{"formula": "ScIn2CrO6", "sg": "#146", "xc": "r²SCAN+U", "distance to the next valence band of its spin [eV]": 0.10}
{"formula": "Tl2SrPuSe4", "sg": "#10", "xc": "r²SCAN+rVV10", "distance to the next valence band of its spin [eV]": 0.26}
{"formula": "RaFe2(P2O7)2", "sg": "#2", "xc": "r²SCAN+U", "distance to the next valence band of its spin [eV]": 0.00}
{"formula": "SrCu3Hf4O12", "sg": "Im-3", "xc": "r²SCAN", "distance to the next valence band of its spin [eV]": 0.00}
{"formula": "MgAu(SeO3)2", "sg": "C2/m", "xc": "r²SCAN", "distance to the next valence band of its spin [eV]": 0.99}
{"formula": "CuZnP2O7", "sg": "P-1", "xc": "r²SCAN", "distance to the next valence band of its spin [eV]": 0.00}
{"formula": "CrSiO3", "sg": "#15", "xc": "r²SCAN+U", "distance to the next valence band of its spin [eV]": 0.90}
{"formula": "CuCrF5", "sg": "#15", "xc": "r²SCAN+U", "distance to the next valence band of its spin [eV]": 0.26}
{"formula": "DyCu(TeO3)2Cl", "sg": "#14", "xc": "r²SCAN", "distance to the next valence band of its spin [eV]": 0.00}
{"formula": "YFeF6", "sg": "#225", "xc": "r²SCAN+U", "distance to the next valence band of its spin [eV]": 0.00}
{"formula": "MgMnZrS4", "sg": "#74", "xc": "r²SCAN", "distance to the next valence band of its spin [eV]": 0.00}